crystal & symmetry & case & functional & remark & result \\
\hline
Cs3Rb3CdBr8 & R-3m & - & r²SCAN+rVV10 shifted to the HSE06 gap & - & onset of direct absorption at 1 per μm 4.68 eV; calculated onset above band gap 0.12 eV; onset of direct absorption at 10 per μm 5.29 eV; direct absorption at 589 nm 0.00 per μm; efficiency of an ideal solar cell 0.5 μm thick by direct absorption 0.0 % \\
orthorhombic BaPd2Sb & Pmmn & - & r²SCAN+rVV10 & - & states at Fermi level with spin-orbit coupling 0.44 per eV per atom \\
half-Heusler HoPdBi & - & missing Bi atom, in the growth limit that most favours this defect & r²SCAN with HSE06 band edges & - & formation energy with Fermi level at valence band top (charge +2) 3.77 eV; formation energy with Fermi level at valence band top (charge +1) 3.07 eV; formation energy with Fermi level at valence band top (charge 0) 3.14 eV \\
rhombohedral RbSmO2 & R-3m & hole-type charge carriers & HSE & - & Seebeck coefficient at 900 K (doping 1e+18 per cm³) 914 μV/K; Seebeck coefficient at 900 K (doping 1e+19 per cm³) 716 μV/K; Seebeck coefficient at 900 K (doping 1e+20 per cm³) 518 μV/K; Seebeck coefficient at 900 K (doping 1e+21 per cm³) 320 μV/K \\
monoclinic Cs2Li2PbBr6 & C2/m & - & r²SCAN+rVV10 & - & field gradient Vzz (Cs) -1.36 ×10²¹ V/m²; field gradient's asymmetry (Cs) 0.33; quadrupole coupling size (Cs) 0.113 MHz; highest NQR line (Cs) 0.024 MHz; field gradient Vzz (Li) 0.23 ×10²¹ V/m²; field gradient's asymmetry (Li) 0.04 \\
GeTaS4 & P3m1 & - & r²SCAN+rVV10 & the magnetic order is undecided & net moment 0.12 μB/atom \\
rhombohedral Ta2Co3Ru & R-3m & - & OFR2 & doubtful: it includes the strain energy of another functional's geometry & energy of formation -0.18 eV/atom \\
orthorhombic CaNb3O6 & Immm & - & r²SCAN & - & hole mass (along b) 0.94 m_e; hole mass (along a) 1.9 m_e; hole mass (along c) 8.4 m_e \\
orthorhombic Sc3Hf2TaCo6 & Cmmm & - & GGA-PBEsol & - & volume 14.8 Å³/atom \\
cubic YV2Al20 & Fd-3m & - & r²SCAN & - & elastic constant (C11) 175 GPa; elastic constant (C12) 64.4 GPa; elastic constant (C44) 69.3 GPa \\
V4Cr3Ni & Pmmm & - & r²SCAN+SOC & - & orbital moments (spins along c, Ni) 0.019 μB \\
monoclinic NaGeAsSe3 & P21/m & - & r²SCAN & - & r2SCAN gap without the coupling 0.94 eV \\
PtGeSe(010) [Pca21]/ZnCr2O4(100) [Fd-3m] junction & - & - & r²SCAN+rVV10 with HSE06 band edges & - & valence offset (film less substrate) 2.02 eV; conduction offset (film less substrate) -1.33 eV \\
monoclinic (C6H8N4)I2 & C2/m & - & r²SCAN+rVV10 & - & energy of formation -0.07 eV/atom \\
cubic LiHfRhPb & F-43m & - & PET-OMAD-S (machine-learned potential) & - & shear modulus (Hill average) 48.70 GPa; Young's modulus (Hill average) 129.4 GPa; elastic constant C11 163.9 GPa; elastic constant C12 106.1 GPa; elastic constant C44 69.03 GPa; Poisson's ratio (Hill average) 0.328 \\
Mg2SiO4 & Fd-3m & - & r²SCAN & - & mean Bader basin volume (Mg) 4.4 Å³; mean Bader basin volume (Si) 2.9 Å³; mean Bader basin volume (O) 13.5 Å³ \\